Computed values

## Ca3AuIn3Sn2 in P-62m, no. 189
r²SCAN results
bare Drude plasma energy: 2.95 eV
smallest eigenvalue of the unscreened plasma frequency tensor: 2.82 eV
lowest plasmon frequency: 11.67 eV
−ε′/ε″ (633 nm): 0.10
percentage of solar radiation absorbed by an opaque slab: 40 %
light transmittance τ_v of a 10 nm layer: 16 %

## Sr2Pd2Ag3 in C2/m, no. 12
r²SCAN results
bare Drude plasma energy: 4.05 eV
smallest eigenvalue of the unscreened plasma frequency tensor: 3.64 eV
lowest plasmon frequency: 8.26 eV
−ε′/ε″ (633 nm): 0.34
percentage of solar radiation absorbed by an opaque slab: 42 %
light transmittance τ_v of a 10 nm layer: 43 %

## W5Rh6Pt in Immm, no. 71
r²SCAN results
bare Drude plasma energy: 3.89 eV
smallest eigenvalue of the unscreened plasma frequency tensor: 2.93 eV
−ε′/ε″ (633 nm): 0.12
percentage of solar radiation absorbed by an opaque slab: 33 %
light transmittance τ_v of a 10 nm layer: 11 %
energy width ΔE of the hyperbolic window: 0.00 eV

## La4IrSe2S in P2/m
r2SCAN+rVV10 results
bare Drude plasma energy: 2.55 eV
smallest eigenvalue of the unscreened plasma frequency tensor: 2.03 eV
lowest plasmon frequency: 11.67 eV
percentage of solar radiation absorbed by an opaque slab: 64 %
light transmittance τ_v of a 10 nm layer: 64 %
energy width ΔE of the hyperbolic window: 0.00 eV

## Ca6Au5Zn in Immm, no. 71
r²SCAN results
bare Drude plasma energy: 5.73 eV
smallest eigenvalue of the unscreened plasma frequency tensor: 5.25 eV
lowest plasmon frequency: 10.80 eV
−ε′/ε″ (633 nm): 1.7
percentage of solar radiation absorbed by an opaque slab: 28 %
light transmittance τ_v of a 10 nm layer: 63 %

## LaZnGeO in P4/nmm, no. 129
r²SCAN results
bare Drude plasma energy: 3.91 eV
smallest eigenvalue of the unscreened plasma frequency tensor: 1.08 eV
lowest plasmon frequency: 1.63 eV
width of the transparent region above the plasmon frequency: 0.72 eV
percentage of solar radiation absorbed by an opaque slab: 56 %
light transmittance τ_v of a 10 nm layer: 60 %

## VW8 in I4/mmm, no. 139
r²SCAN results
bare Drude plasma energy: 6.85 eV
lowest plasmon frequency: 10.44 eV
−ε′/ε″ (633 nm): 0.01
percentage of solar radiation absorbed by an opaque slab: 38 %
light transmittance τ_v of a 10 nm layer: 19 %
energy width ΔE of the hyperbolic window: 0.00 eV

## CaTiIr2Si in I-4m2, no. 119
r²SCAN results
bare Drude plasma energy: 3.65 eV
smallest eigenvalue of the unscreened plasma frequency tensor: 3.52 eV
lowest plasmon frequency: 15.28 eV
percentage of solar radiation absorbed by an opaque slab: 49 %
light transmittance τ_v of a 10 nm layer: 31 %
energy width ΔE of the hyperbolic window: 0.00 eV

## Ba4CuZn in P4/mmm, no. 123
r2SCAN+rVV10 results
bare Drude plasma energy: 2.90 eV
smallest eigenvalue of the unscreened plasma frequency tensor: 2.04 eV
lowest plasmon frequency: 7.73 eV
−ε′/ε″ (633 nm): 0.48
percentage of solar radiation absorbed by an opaque slab: 46 %
light transmittance τ_v of a 10 nm layer: 46 %

## Ag3Sb in Pmmn, no. 59
r²SCAN results
bare Drude plasma energy: 3.36 eV
smallest eigenvalue of the unscreened plasma frequency tensor: 3.05 eV
lowest plasmon frequency: 10.83 eV
percentage of solar radiation absorbed by an opaque slab: 39 %
light transmittance τ_v of a 10 nm layer: 16 %
energy width ΔE of the hyperbolic window: 0.00 eV

## Mg4Ag3 in R-3, no. 148
r²SCAN results
bare Drude plasma energy: 7.55 eV
lowest plasmon frequency: 8.76 eV
−ε′/ε″ (633 nm): 0.72
percentage of solar radiation absorbed by an opaque slab: 20 %
light transmittance τ_v of a 10 nm layer: 19 %
energy width ΔE of the hyperbolic window: 0.00 eV

## Tb2BiO2 in I4/mmm, no. 139
r²SCAN results
bare Drude plasma energy: 4.76 eV
smallest eigenvalue of the unscreened plasma frequency tensor: 0.26 eV
lowest plasmon frequency: 2.31 eV
width of the transparent region above the plasmon frequency: 0.43 eV
percentage of solar radiation absorbed by an opaque slab: 46 %